Computed values

Task: estimate the r²SCAN+rVV10 result for Fd-3m MgAl2O4(100) on Fm-3m Ni(100) (remark: an idealized interface; this method failed its lab check).
Answer: inverse interface capacitance with relaxed ions 0.4 m²/F and added equivalent oxide thickness with relaxed ions 0.2 Å